First-principles data

SiC (space group Cmmm), at 6 GPa by GFN1-xTB (tight binding) → frequency of the lowest Γ-point optical mode (negative values denote imaginary frequencies) 229.5 1/cm
Ca2YIrO6 (space group P21/c) by DFT-r2SCAN → electric field gradient Vzz at Ca -2.50 ×10²¹ V/m², ηQ(Ca) 0.47, size of the Ca NMR quadrupolar coupling CQ 2.47 MHz, highest-frequency Ca NQR line 0.516 MHz, electric field gradient Vzz at Y 2.26 ×10²¹ V/m², ηQ(Y) 0.71